Computed values

[RPA@r2SCAN] orthorhombic Co1 La2 Mn1 Si6 (Amm2): mixing energy relative to LaMnSi3 and LaCoSi3 in the I4mm structure = -9.413 meV/atom